Simulation summary

Ba2CuSbO6 [Fm-3m] was studied in r2SCAN+U, where its average volume per atom equals 13.2 Å³ per atom.
AlSnO2(BO3) [Cmc21] was studied in r2SCAN, where its total magnetic moment per atom equals 0.00 μ_B/atom.